First-principles data

Ca2NCl (R-3m) by PET-OMAD-S (machine-learned potential) -> volume of the unit cell (hexagonal axes) 221.0 Å³, number of atoms in the cell 12, volume per atom 18.42 Å³
Ba4MnFe3O12 (Im-3) by PBE -> unit-cell volume 500.0 Å³, number of atoms in the cell 40
Y2Ag2Au (I4/mmm) by r2SCAN -> conventional cell volume (10 atoms) 219.7 Å³
HfNb2CN2 (P-3m1) by PBEsol -> volume of the unit cell (Z = 1) 65.87 Å³